Y3AlTe [#12] / r2SCAN+rVV10 / energy above the ground-state hull 105 meV atom⁻¹ / cohesive energy (E_coh) 4.63 eV atom⁻¹ / total density of states (TDOS) at EF 0.47 per eV per atom / γ_band 5.55 mJ/(mol K²) / ρ_calc 4.87 g/cm3 / ΔHf (incl. SOC) -0.767 eV atom⁻¹
La3Pd2Cu [#11] / r2SCAN / energy above the ground-state hull 8 meV atom⁻¹ / cohesive energy (E_coh) 4.59 eV atom⁻¹ / total density of states (TDOS) at EF 0.76 per eV per atom / γ_band 10.74 mJ/(mol K²) / ρ_calc 7.53 g/cm3
Co2Ir6Ga [#136] / r2SCAN / energy above the ground-state hull 65 meV atom⁻¹ / cohesive energy (E_coh) 6.15 eV atom⁻¹ / total density of states (TDOS) at EF 0.80 per eV per atom / γ_band 16.92 mJ/(mol K²) / ρ_calc 18.16 g/cm3 / ΔHf (incl. SOC) -0.037 eV atom⁻¹
LaRu2Ga5 [#71] / r2SCAN / energy above the ground-state hull 90 meV atom⁻¹ / cohesive energy (E_coh) 4.31 eV atom⁻¹ / total density of states (TDOS) at EF 0.45 per eV per atom / γ_band 8.40 mJ/(mol K²) / ρ_calc 7.83 g/cm3
CaY2Ni4In2 [#12] / r2SCAN / energy above the ground-state hull 97 meV atom⁻¹ / cohesive energy (E_coh) 4.12 eV atom⁻¹ / total density of states (TDOS) at EF 0.61 per eV per atom / γ_band 12.87 mJ/(mol K²) / ρ_calc 6.37 g/cm3
La2Pt4Al3Ge [#115] / r2SCAN / energy above the ground-state hull 24 meV atom⁻¹ / cohesive energy (E_coh) 5.69 eV atom⁻¹ / total density of states (TDOS) at EF 0.53 per eV per atom / γ_band 12.6 mJ/(mol K²) / ρ_calc 10.33 g/cm3 / ΔHf (incl. SOC) -1.146 eV atom⁻¹
YAu2GaAl [P4/nmm] / r2SCAN / energy above the ground-state hull 15 meV atom⁻¹ / cohesive energy (E_coh) 4.20 eV atom⁻¹ / total density of states (TDOS) at EF 0.39 per eV per atom / γ_band 4.60 mJ/(mol K²) / ρ_calc 9.86 g/cm3 / ΔHf (incl. SOC) -0.754 eV atom⁻¹
Co2Zn2Ga [P4/mbm] / r2SCAN / energy above the ground-state hull 112 meV atom⁻¹ / cohesive energy (E_coh) 3.05 eV atom⁻¹ / total density of states (TDOS) at EF 0.03 per eV per atom / γ_band 0.30 mJ/(mol K²) / ρ_calc 7.97 g/cm3
Ca8Pt2In [C2/m] / r2SCAN / energy above the ground-state hull 57 meV atom⁻¹ / cohesive energy (E_coh) 3.32 eV atom⁻¹ / total density of states (TDOS) at EF 0.61 per eV per atom / γ_band 15.8 mJ/(mol K²) / ρ_calc 4.04 g/cm3 / ΔHf (incl. SOC) -0.540 eV atom⁻¹
CuInZrTe3 [Pnma] / r2SCAN+rVV10 / energy above the ground-state hull 62 meV atom⁻¹ / cohesive energy (E_coh) 3.99 eV atom⁻¹ / total density of states (TDOS) at EF 0.02 per eV per atom / γ_band 0.36 mJ/(mol K²) / ρ_calc 6.46 g/cm3 / ΔHf (incl. SOC) -0.603 eV atom⁻¹
MgAg2Au2 [#12] / r2SCAN / energy above the ground-state hull 24 meV atom⁻¹ / cohesive energy (E_coh) 3.13 eV atom⁻¹ / total density of states (TDOS) at EF 0.27 per eV per atom / γ_band 3.15 mJ/(mol K²) / ρ_calc 12.13 g/cm3 / ΔHf (incl. SOC) -0.268 eV atom⁻¹
LiBaRu2O8 [C2/m] / r2SCAN / energy above the ground-state hull 83 meV atom⁻¹ / cohesive energy (E_coh) 4.70 eV atom⁻¹ / total density of states (TDOS) at EF 0.32 per eV per atom / γ_band 9.1 mJ/(mol K²) / ρ_calc 4.22 g/cm3
Na3Pu2TaN6 [#12] / r2SCAN / energy above the ground-state hull 10 meV atom⁻¹ / cohesive energy (E_coh) 4.86 eV atom⁻¹ / total density of states (TDOS) at EF 0.13 per eV per atom / γ_band 3.7 mJ/(mol K²) / ρ_calc 8.34 g/cm3 / ΔHf (incl. SOC) -1.043 eV atom⁻¹
DyZrSb [#139] / r2SCAN+rVV10 / energy above the ground-state hull 0.0 meV atom⁻¹ / total density of states (TDOS) at EF 0.90 per eV per atom / γ_band 6.39 mJ/(mol K²) / ρ_calc 8.34 g/cm3 / total magnetization excluding 4f moments 0.00 μB per formula unit
Sc5HfAl6 [Immm] / r2SCAN / energy above the ground-state hull 47 meV atom⁻¹ / cohesive energy (E_coh) 4.44 eV atom⁻¹ / total density of states (TDOS) at EF 0.45 per eV per atom / γ_band 12.6 mJ/(mol K²) / ρ_calc 4.12 g/cm3 / ΔHf (incl. SOC) -0.431 eV atom⁻¹
Ti4NbZn3 [#47] / r2SCAN / energy above the ground-state hull 27 meV atom⁻¹ / cohesive energy (E_coh) 3.87 eV atom⁻¹ / total density of states (TDOS) at EF 0.70 per eV per atom / γ_band 13.20 mJ/(mol K²) / ρ_calc 6.27 g/cm3
ScCuAgGa [#216] / r2SCAN / energy above the ground-state hull 116 meV atom⁻¹ / cohesive energy (E_coh) 3.71 eV atom⁻¹ / total density of states (TDOS) at EF 0.34 per eV per atom / γ_band 3.16 mJ/(mol K²) / ρ_calc 7.40 g/cm3
YNi3CuAl [P2/m] / r2SCAN / energy above the ground-state hull 8 meV atom⁻¹ / cohesive energy (E_coh) 4.71 eV atom⁻¹ / total density of states (TDOS) at EF 0.60 per eV per atom / γ_band 8.46 mJ/(mol K²) / ρ_calc 6.96 g/cm3
Sc3MnAl3Ge2 [#189] / r2SCAN / energy above the ground-state hull 0.0 meV atom⁻¹ / cohesive energy (E_coh) 4.43 eV atom⁻¹ / total density of states (TDOS) at EF 0.48 per eV per atom / γ_band 10.17 mJ/(mol K²) / ρ_calc 4.41 g/cm3
Y6Rh5Au [Cmmm] / r2SCAN / energy above the ground-state hull 20 meV atom⁻¹ / cohesive energy (E_coh) 5.48 eV atom⁻¹ / total density of states (TDOS) at EF 0.53 per eV per atom / γ_band 14.9 mJ/(mol K²) / ρ_calc 8.42 g/cm3 / ΔHf (incl. SOC) -0.869 eV atom⁻¹
Cu2HfAl [#194] / r2SCAN / energy above the ground-state hull 11 meV atom⁻¹ / cohesive energy (E_coh) 4.80 eV atom⁻¹ / total density of states (TDOS) at EF 0.31 per eV per atom / γ_band 2.92 mJ/(mol K²) / ρ_calc 9.23 g/cm3 / ΔHf (incl. SOC) -0.360 eV atom⁻¹
NbRu4Ga3 [#47] / r2SCAN / energy above the ground-state hull 53 meV atom⁻¹ / cohesive energy (E_coh) 5.44 eV atom⁻¹ / total density of states (TDOS) at EF 0.46 per eV per atom / γ_band 8.64 mJ/(mol K²) / ρ_calc 10.42 g/cm3
TlAc4I5 [#12] / r2SCAN+rVV10 / energy above the ground-state hull 26 meV atom⁻¹ / cohesive energy (E_coh) 3.81 eV atom⁻¹ / total density of states (TDOS) at EF 0.51 per eV per atom / γ_band 12.0 mJ/(mol K²) / ρ_calc 6.64 g/cm3 / ΔHf (incl. SOC) -1.316 eV atom⁻¹
Rh3PtSn [P-1] / r2SCAN / energy above the ground-state hull 56 meV atom⁻¹ / cohesive energy (E_coh) 5.27 eV atom⁻¹ / total density of states (TDOS) at EF 0.95 per eV per atom / γ_band 11.15 mJ/(mol K²) / ρ_calc 13.6 g/cm3 / ΔHf (incl. SOC) -0.211 eV atom⁻¹
Ba2GdO4 [#139] / r2SCAN / energy above the ground-state hull 86 meV atom⁻¹ / cohesive energy (E_coh) 5.67 eV atom⁻¹ / total density of states (TDOS) at EF 0.65 per eV per atom / γ_band 10.78 mJ/(mol K²) / ρ_calc 6.35 g/cm3
Cu11As3 [Amm2] / r2SCAN / energy above the ground-state hull 50 meV atom⁻¹ / cohesive energy (E_coh) 3.63 eV atom⁻¹ / total density of states (TDOS) at EF 0.19 per eV per atom / γ_band 6.3 mJ/(mol K²) / ρ_calc 8.71 g/cm3
TiCu5Zn2 [#139] / r2SCAN / energy above the ground-state hull 58 meV atom⁻¹ / cohesive energy (E_coh) 3.46 eV atom⁻¹ / total density of states (TDOS) at EF 0.30 per eV per atom / γ_band 5.68 mJ/(mol K²) / ρ_calc 8.20 g/cm3
MnAu4 [I4/m] / r2SCAN / energy above the ground-state hull 0.0 meV atom⁻¹ / cohesive energy (E_coh) 3.58 eV atom⁻¹ / total density of states (TDOS) at EF 0.29 per eV per atom / γ_band 3.35 mJ/(mol K²) / ρ_calc 16.42 g/cm3 / ΔHf (incl. SOC) -0.208 eV atom⁻¹ [lab value: density = 16.7 g/cm³ (ordered tetragonal)]
SrMgRhGe2 [#119] / r2SCAN / energy above the ground-state hull 115 meV atom⁻¹ / cohesive energy (E_coh) 3.91 eV atom⁻¹ / total density of states (TDOS) at EF 0.65 per eV per atom / γ_band 7.65 mJ/(mol K²) / ρ_calc 5.89 g/cm3
La2NiRh3As4 [#115] / r2SCAN / energy above the ground-state hull 34 meV atom⁻¹ / cohesive energy (E_coh) 5.03 eV atom⁻¹ / total density of states (TDOS) at EF 0.61 per eV per atom / γ_band 14.3 mJ/(mol K²) / ρ_calc 8.53 g/cm3
Sc3Pd2Al [#123] / r2SCAN / energy above the ground-state hull 22 meV atom⁻¹ / cohesive energy (E_coh) 4.74 eV atom⁻¹ / total density of states (TDOS) at EF 0.68 per eV per atom / γ_band 9.60 mJ/(mol K²) / ρ_calc 5.63 g/cm3
ZnAl14Si [Amm2] / r2SCAN / energy above the ground-state hull 62 meV atom⁻¹ / cohesive energy (E_coh) 3.46 eV atom⁻¹ / total density of states (TDOS) at EF 0.37 per eV per atom / γ_band 13.9 mJ/(mol K²) / ρ_calc 3.11 g/cm3